According to PBEsol+D3(BJ), HgB2Si8N8 (P-3m1) has a DOS near E$_F$ (about ±0.4 eV) of 0.464 states/eV per atom.

According to r²SCAN, Sc2Ag3Ga2 (Cmmm) has a C$_{11}$ of 141 GPa, a C$_{12}$ of 72.0 GPa, a C$_{13}$ of 74.7 GPa, a C$_{22}$ of 153 GPa, a C$_{23}$ of 61.0 GPa and a C$_{33}$ of 96.8 GPa.

According to r²SCAN+rVV10 with HSE06 band edges, the point defect H$_\text{i}$ in cubic gold niobium telluride (Au$_3$NbTe$_4$) (#215) has a transition level ε(−1/+1) measured from the VBM of 0.36 eV and a transition level ε(−1/+1) measured down from the CBM of 1.21 eV.

According to r²SCAN, the (110) surface of BaV2O6 (C222) (remark: perhaps lowered by a distortion) has a surface energy γ of 0.61 J/m².

At the HSE06 level, hexagonal titanium aluminum ruthenium nitride (Ti$_2$AlRuN$_4$) (#187) shows a formation energy from the elements of -0.68 eV atom⁻¹.

At the r²SCAN+U level, orthorhombic strontium iron oxide (Sr$_2$Fe$_2$O$_5$) (#46) shows a maximum magnetic moment on an individual atom of 3.89 μB, a saturation magnetic polarisation J$_s$ of 0.00 T and an energy gain of the FM state over the most stable alternative spin configuration of -238 meV per magnetic atom. Experiment gives Sr2Fe2O5 (Pnma) an ordered moment of 4.5 μB (for Fe, 77 K).

At the M06-HF level, rhombohedral magnesium mercury beryllium telluride (MgHg$_2$Be$_2$Te$_5$) (#160) (at a pressure of 4 GPa) shows a calculated smallest direct gap of 6.466 eV.

At the r²SCAN level, monoclinic Cu-Au-Sn compound CuAuSn$_6$ (#12) shows a per-atom electron population of the occupied Cu(3d) states of 9.7, an occupied Cu 3d band center relative to the Fermi level of -3.79 eV, a per-atom electron population of the occupied Au(5d) states of 9.5, an occupied Au 5d band center relative to the Fermi level of -5.37 eV, a per-atom electron population of the occupied Sn(5s) states of 1.6 and an occupied Sn 5s band center relative to the Fermi level of -6.95 eV.

At the r²SCAN+rVV10 level, the (100) facet of monoclinic lanthanum selenide (LaSe$_2$) (#14) (terminated by Se over La, from the bulk band edges) shows a surface electron affinity χ of 4.83 eV.

According to HSE06, monoclinic zinc aluminum sulfide (Zn$_2$Al$_2$S$_5$) (#4) has an atomic volume of 21.1 Å3/atom.

According to r²SCAN+rVV10 with HSE06 band edges, the point defect V$_\text{Si}$ in monoclinic SiS$_2$ (#14) (remark: further charges may be stable) has a 0–0 transition energy for hole capture starting from charge state -2 of 2.50 eV, a relaxation energy E$_{rel}$ (hole capture, initial charge -2) of 0.28 eV, an average phonon energy for hole capture in charge state -2 of 57 meV, a classical hole capture barrier (q = -2) of 4.35 eV, an E$_{em}$ (radiative h⁺ capture, initial charge -2) of 2.22 eV and a full width at half maximum of the emission band at 300 K for hole capture at charge -2 of 0.33 eV.

According to HSE06, the point defect K$_\text{Ba}$ in trigonal barium bismuth oxide (BaBi$_2$O$_6$) (#162) has a transition level ε(−1/+1) measured from the VBM of 0.94 eV and a transition level ε(−1/+1) measured down from the CBM of 1.88 eV.